Calculated properties

LaAgTeS(10-17) slab (R-3m), top layer S, then Te, from the bulk band edges by DFT-HSE06 -> conduction band minimum below the vacuum level 3.21 eV
C8H8BF2LiN2O4(100) slab (P2_1/m), top layer F (out of C2F), then B, O2F, 2 C, 2 H, 2 O, 2 H, 2 H, 2 C, Li, 2 C (out of C2F) and C2H2, from the bulk band edges by DFT-HSE06 -> conduction band minimum below the vacuum level 3.77 eV
Y(NO3)3(100) slab (P2_1/c), top layer O, then O and N, from the bulk band edges by r²SCAN+rVV10 -> conduction band minimum below the vacuum level 4.70 eV
Ga2Te5 (C2/m), 2D slab, 1 layer by HSE06+D3 -> conduction band minimum below the vacuum level 3.77 eV
Tl3VSe4 (I-43m), (100) surface, ending in 2 Se over Tl3V, from the bulk band edges by DFT-HSE06 -> conduction band minimum below the vacuum level 4.12 eV
La2O(CN2)2(20-1) slab (C2/c), top layer La, then N, from the bulk band edges by DFT-r2SCAN -> conduction band minimum below the vacuum level 1.06 eV
Sr2SbBr(11-20) slab (R-3m), 11.9 Å film by DFT-HSE06 -> conduction band minimum below the vacuum level 2.71 eV
BaMg5Bi4(0001) slab (P-3m1), top layer half a layer of Mg, then Bi, from the bulk band edges by DFT-HSE06 -> conduction band minimum below the vacuum level 3.59 eV
beta-Sr2VO4(100) slab, top layer O, then Sr, SrO, SrO, VO, O, O, VO, SrO, SrO, Sr, O, SrO2, V, O, O, V and SrO, from the bulk band edges by r²SCAN+U (remark: The ionisation energy lies outside the usual range, so it may be wrong) -> conduction band minimum below the vacuum level 0.60 eV
RbGdTe4(001) slab (P4/nbm), top layer half a layer of Rb, then 2 Te, from the bulk band edges by r²SCAN+rVV10 (remark: The ionisation energy lies outside the usual range, so it may be wrong) -> conduction band minimum below the vacuum level 0.99 eV
C12H12F4O8Zn(01-1) slab (P-1), top layer half a layer of H, then H, from the bulk band edges by r²SCAN+rVV10 -> conduction band minimum below the vacuum level 2.61 eV
Sr2YSbO6(01-12) slab (R-3), top layer O, then 2 Sr, from the bulk band edges by DFT-HSE06 -> conduction band minimum below the vacuum level -0.36 eV
Ba2Cu3VS6 (C2/c), (110) surface, ending in S over S and Ba, from the bulk band edges by DFT-HSE06 -> conduction band minimum below the vacuum level 3.87 eV
CaAl2O(BO3)2(0001) slab (R-3c), top layer half a layer of Ca, then O3B, from the bulk band edges by DFT-HSE06 -> conduction band minimum below the vacuum level -0.60 eV
Nd2CoMnO6(10-1) slab (P2_1/c), top layer O, then O, O and Nd2CoMn, from the bulk band edges by r²SCAN+U (remark: 4f levels left out) -> conduction band minimum below the vacuum level 3.98 eV
CsB3O5(011) slab (P2_12_12_1), top layer O, then CsB, from the bulk band edges by DFT-HSE06 -> conduction band minimum below the vacuum level 0.27 eV